First-principles data

formula & space group & theory & field gradient Vzz (As) [×10²¹ V/m²] & field gradient's asymmetry (As) & quadrupole coupling size (As) [MHz] & highest NQR line (As) [MHz] \\
\hline
Y5AsS4 & Immm & DFT (r2SCAN) & 0.94 & 0.11 & 7.10 & 3.56 \\